1. Cd2TeS in No. 115: r2SCAN+rVV10 and r2SCAN position of the strongest Raman peak 136 cm^-1, percentage contribution of the strongest mode to the total integrated Raman intensity 82, Raman scattering efficiency S of the strongest mode 1100 ×10⁻⁹ per cm per sr, Raman efficiency (total) 1300 ×10⁻⁹ per cm per sr, mean optical dielectric constant 6.67
2. CuAlSeS in No. 24, V(Se) defect: r2SCAN with HSE06 band edges (2+/0) CTL above the VBM 0.56 eV, (2+/0) CTL below the CBM 2.06 eV, (0/−) CTL above the VBM 1.86 eV, (0/−) CTL below the CBM 0.77 eV, (−/2−) CTL above the VBM 2.52 eV, (−/2−) CTL below the CBM 0.10 eV
3. CsKCo2Br6 in No. 15: r2SCAN+U+rVV10 mean-field ordering temperature 45 K, Curie–Weiss θ -48 K, magnon energy bandwidth 7.8 meV, maximum spin wave speed c_max 3.7 km s⁻¹, spin-wave velocity along the slowest direction 0.07 km s⁻¹
4. Ba2Ru7O18 in No. 2, (011) slab, terminated by O (out of 3 O), with O, Ru, 2 O (out of 3 O) and Ru beneath: r2SCAN meta-GGA atom-projected moment m of the Ru atoms closest to the surface 0.85 μB
5. Ba2SrB2O6 in C2/m: SevenNet-0 (machine-learned potential) E_f -2.9 eV/atom
6. Co17Ni12 in No. 217: r2SCAN with spin–orbit coupling μ_orb of Ni (spins ∥ a) 0.048 μB
7. MnAuZn2 in F-43m: r2SCAN with spin–orbit coupling μ_orb of Mn (spins ∥ a) 0.003 μB, μ_orb of Au (spins ∥ a) 0.024 μB
8. K4Au7Ge2 in R-3m: r2SCAN meta-GGA color coordinate L* 72, a* 0.00, b* -4, chroma C* 4
9. Na3Pu3TeS8 in No. 166: r2SCAN meta-GGA electron eff. mass (ab plane) 7.7 m0
10. La2AgPb in No. 225: optB86b-vdW single-crystal elastic constant C44 22.63 GPa, polycrystalline Poisson's ratio ν (Hill average) 0.375, polycrystalline longitudinal sound velocity 2.988 km s⁻¹, polycrystalline shear wave velocity 1.335 km s⁻¹, elastic Debye temperature θ_D 145.2 K
11. BaSr5S6 in C2/m, at 300 K: r2SCAN+rVV10 median MFP of heat-carrying phonons 67 nm, median group speed of heat-conducting phonon modes 2.5 km s⁻¹, median phonon lifetime (heat-carrying modes) 25 ps
12. BaPr2ZnO5 in No. 140: r2SCAN meta-GGA electron–LO-phonon coupling constant α_e 2.61, binding energy of the electron polaron 150 meV, electron polaron mass 1.3 m0, Fröhlich polaron coupling constant for holes 3.37, hole-polaron binding energy E_b 197 meV, hole-polaron mass m_pol 3.2 m0
13. Pb2SeI2 in No. 166: DEVSIM, from AMSET on HSE06's bands nFET on-current I_on 505 μA/μm
14. Y2Zn2InAl in Cm: r2SCAN meta-GGA average net Bader charge per Y atom 1.55 e, average net Bader charge per Zn atom -1.06 e, average net Bader charge per In atom -0.95 e, average net Bader charge per Al atom -0.03 e
15. MnFe2PtN in No. 123: r2SCAN with spin–orbit coupling μ_orb of Pt (spins ∥ a) 0.125 μB, μ_orb of N (spins ∥ a) 0.003 μB
16. cubic BaS (100)/orthorhombic GeS (100): r2SCAN+rVV10 work of separation W_sep 0.555 J m-2, smallest cross-interface atomic separation 2.59 angstrom, interface dipole -1.24 eV